[r2SCAN] YScMg (space group No. 107): EFG tensor eigenvalue Vzz for Mg = -0.28 ×10²¹ V/m², Mg quadrupolar asymmetry parameter ηQ = 0.00, magnitude of e²qQ/h at the Mg site = 1.33 MHz, highest pure quadrupole resonance frequency of magnesium = 0.399 MHz
[r2SCAN] CsAuTl (space group No. 14): ρλ along the worst axis = 61.3 ×10⁻¹⁶ Ω m²
[r²SCAN+rVV10] K2Au2NpSe4 (space group No. 12): volume per atom = 25.9 Å^3/atom
[r2SCAN] Ag9Au2Sn (space group P4/mmm): 400–700 nm absorption cross section per volume of a sphere in water in the small-particle limit = 31 μm²/μm³, 700–1350 nm absorption cross section per volume of a sphere in water in the small-particle limit = 1.8 μm²/μm³